Computed values

formula  symmetry  method  remark  formation enthalpy [eV atom⁻¹]  measured
cubic InCo3B  #221  r2SCAN  -  0.0  -
hexagonal Ta7GdO19  #188  r2SCAN  -  -3.2  -
3R-zirconium dichloride  #160  PBE  -  -1.7  ZrCl2 (phase not stated): formation enthalpy -120 kcal/mol (single crystal, 298.15 K)
RhIr2Pd  R-3m  r2SCAN  -  0.0  -
orthorhombic InNaGeS4  #63  r2SCAN+rVV10  -  -0.8  -
orthorhombic Ag3PTe2S2  #31  r2SCAN  -  -0.1  -
monoclinic Mg7Si4O16H2  #5  revPBE+D3  -  -2.6  -
monoclinic RuIn24As7Te24  #8  r2SCAN+rVV10  -  -0.3  -
monoclinic Hg3TeS2  #5  TM  doubtful: it includes the strain energy of another functional's geometry  -0.1  -
orthorhombic Ba3P3O10Cl  #29  PBE+D3  -  -2.8  -
trigonal WAl2Si2O3N4  #156  r2SCAN  -  -1.9  -
TiMoN2  R-3m  r2SCAN  -  -1.1  -